Simulation summary

Within r2SCAN meta-GGA, SmSF (#129) is found to have a phonon contribution to the Helmholtz free energy (T = 50 K) of 40 meV/atom, a phonon contribution to the Helmholtz free energy (T = 100 K) of 37 meV/atom, a phonon contribution to the Helmholtz free energy (T = 200 K) of 23 meV/atom, a phonon contribution to the Helmholtz free energy (T = 298 K) of -1 meV/atom, a phonon contribution to the Helmholtz free energy (T = 600 K) of -116 meV/atom and a phonon contribution to the Helmholtz free energy (T = 1000 K) of -327 meV/atom.
Within r²SCAN+U, V2SiO4 (#227) is found to have a phonon contribution to the Helmholtz free energy (T = 50 K) of 84 meV/atom, a phonon contribution to the Helmholtz free energy (T = 100 K) of 83 meV/atom, a phonon contribution to the Helmholtz free energy (T = 200 K) of 78 meV/atom, a phonon contribution to the Helmholtz free energy (T = 298 K) of 67 meV/atom, a phonon contribution to the Helmholtz free energy (T = 600 K) of 0.0 meV/atom and a phonon contribution to the Helmholtz free energy (T = 1000 K) of -141 meV/atom.
Within r2SCAN meta-GGA, YPd2Sn (Fm-3m) is found to have a phonon contribution to the Helmholtz free energy (T = 50 K) of 17 meV/atom, a phonon contribution to the Helmholtz free energy (T = 100 K) of 9 meV/atom, a phonon contribution to the Helmholtz free energy (T = 200 K) of -22 meV/atom, a phonon contribution to the Helmholtz free energy (T = 298 K) of -65 meV/atom, a phonon contribution to the Helmholtz free energy (T = 600 K) of -240 meV/atom and a phonon contribution to the Helmholtz free energy (T = 1000 K) of -533 meV/atom.
Within r²SCAN+rVV10, FeIn2TeSe3 (#1) is found to have a phonon contribution to the Helmholtz free energy (T = 50 K) of 23 meV/atom, a phonon contribution to the Helmholtz free energy (T = 100 K) of 17 meV/atom, a phonon contribution to the Helmholtz free energy (T = 200 K) of -9 meV/atom, a phonon contribution to the Helmholtz free energy (T = 298 K) of -46 meV/atom, a phonon contribution to the Helmholtz free energy (T = 600 K) of -203 meV/atom and a phonon contribution to the Helmholtz free energy (T = 1000 K) of -472 meV/atom.